Calculated properties

compound; space group; system; theory; remark; result
Sr2AgF6; P-1; -; DFT (r2SCAN); -; "electron density-of-states effective mass 6.7 m0; conduction band effective density of states Nc at room temperature 4.3e+20 cm⁻³; ΔE to next CB (same spin) 3.99 eV; energy separation to the opposite-spin conduction band minimum 3.97 eV; effective hole mass 7.7 m0; density-of-states mass md* for holes 5.2 m0"
(010) Ru2PtCuAl2 surface; Cmmm; film thickness 12.6 Å; DFT (r2SCAN); -; theoretical band gap Eg 0.0 eV
WMo2S2Se2Te2; P3m1; -1% biaxial strain parallel to (0001); r2SCAN+D3(BJ); -; "unit-cell edge length a 3.287 Å; c-axis lattice parameter 20.52 Å; ρ_calc 7.377 g/cc; mean NN distance 2.545 Å; shortest center-to-vertex distance in the Te coordination polyhedron 2.682 Å; maximum distance from Te to its first-shell neighbors 2.682 Å"
FePdP; Pnma; -; Meep, on r2SCAN; -; "wire-grid polarizer extinction ratio at 193 nm 27.6 dB; wire grid polarizer transmission (193 nm) 28 %"
Ga2AsS4; P4/nnc; -; DFT (r2SCAN); -; "Ga 4s orbital occupancy per atom 0.9; gallium 4s band centre (filled states only, valence band top at zero) -7.38 eV; Ga 4p orbital occupancy per atom 1.6; As 4s orbital occupancy per atom 1.9; arsenic 4s band centre (filled states only, valence band top at zero) -9.57 eV; As 4p orbital occupancy per atom 2.7"
(110) Mg2YAu surface; Cmcm; film thickness 12.1 Å; DFT (LDA); doubtful: it includes the strain energy of another functional's geometry; surface formation energy 1.3 J/m2
Au2InSn; -; film with its surfaces parallel to the (100) planes, ~8 Å slab cut parallel to the {11-20} planes of the hexagonal parent structure; DFT (LDA); doubtful; DOS near EF (about ±0.2 eV) 0.456 states/eV per atom
InAl2P2As; P3m1; -; DFT (PBEsol); -; total (electronic + ionic) dielectric constant 12
(101) melilite-type Na2ZnV2O7 surface; -; O (out of 3 O) termination above Na, 2 O (out of 3 O) and V, from the bulk band edges; hybrid DFT (HSE06); -; surface EA 3.2 eV
BaSr4U3O14; Cmce; -; hybrid DFT (HSE06); -; net magnetic moment μ 0.0 μB/atom
amorphous silicon-carbon (50 at.% Si and 50 at.% C, mass density 2.539 g cm⁻³); -; -; r2SCAN+rVV10; "a learned potential made the glass; the glass is under strong stress"; scalar pressure P -12.7 GPa
BiCuHf2N4; Cmcm; -; DFT (PBEsol); -; "ρ_calc 11.26 g/cc; mean NN distance 2.074 Å; unit-cell edge length a 3.269 Å; unit-cell parameter b 10.89 Å; c-axis lattice parameter 11.37 Å; average distance from the Bi site to its 2 nearest neighbors 2.299 Å"